{"compound": "In1 Nb1 O6 Ra2", "space_group": "No. 225", "method": "r2SCAN", "unit-cell volume [Å³]": 592.4, "number of atoms in the cell": 40, "volume per atom [Å³]": 14.81}
{"compound": "Au4 Mn1", "space_group": "No. 87", "method": "r2SCAN", "cell volume V [Å³]": 170.4, "number of formula units Z": 2, "volume per atom [Å³]": 17.04}
{"compound": "Pt2 Ta5", "space_group": "No. 139", "method": "PBEsol", "conventional cell volume [Å³]": 237.5, "number of formula units Z": 2, "volume per atom [Å³]": 16.96}
{"compound": "Cd2 Se2 Te1 Zn1", "space_group": "No. 44", "method": "r2SCAN+D4", "unit cell volume (12 atoms) [Å³]": 340.4}